Calculated properties

| Crystal | Symmetry | Method | Result |
|---|---|---|---|
| Sr2Mg5Zn12 | R-3m | r²SCAN | resistivity times mean free path along worst axis 24.6 ×10⁻¹⁶ Ω m² |
| Ti2Ni3Cu2 | #12 | r²SCAN | resistivity times mean free path along worst axis 23.5 ×10⁻¹⁶ Ω m² |
| BaAgCu2Cl6 | #2 | r²SCAN+U+rVV10 | resistivity times mean free path along worst axis 380 ×10⁻¹⁶ Ω m²; spin polarisation of current -100 % |
| VCr3Ga2C2 | #156 | r²SCAN | resistivity times mean free path along worst axis 95.2 ×10⁻¹⁶ Ω m² |
| V5W4Zn | #123 | r²SCAN | resistivity times mean free path along worst axis 38.3 ×10⁻¹⁶ Ω m² |
| VCu2 | I4/mmm | r²SCAN | resistivity times mean free path along worst axis 9.89 ×10⁻¹⁶ Ω m² |
| Mg2Au3Zn2 | #65 | r²SCAN | resistivity times mean free path along worst axis 13.2 ×10⁻¹⁶ Ω m² |
| Li2Mg8Ni | #12 | r²SCAN | resistivity times mean free path along worst axis 14.9 ×10⁻¹⁶ Ω m² |
| Pd14CuAs | Amm2 | r²SCAN | resistivity times mean free path along worst axis 15.4 ×10⁻¹⁶ Ω m² |
| K3Ce2EuO6 | C2/m | r²SCAN+U | resistivity times mean free path along worst axis 432 ×10⁻¹⁶ Ω m²; spin polarisation of current 100 % |
| ZrPt7Si2 | #139 | r²SCAN | resistivity times mean free path along worst axis 23.8 ×10⁻¹⁶ Ω m² |
| Ru5AuGa6 | Immm | r²SCAN | resistivity times mean free path along worst axis 27.5 ×10⁻¹⁶ Ω m² |